Simulation summary

Compound & Symmetry & Case & Functional & Binding energy of a single interstitial P atom [eV] & ΔV$_{rel}$(P_i) [Å3] & Change in the cell's net magnetic moment due to a single phosphorus interstitial [μ_B] \\
\hline
Ba2FeUO6 & Fm-3m & interstitial P & r2SCAN+U & -2.10 & 49.5 & -3 \\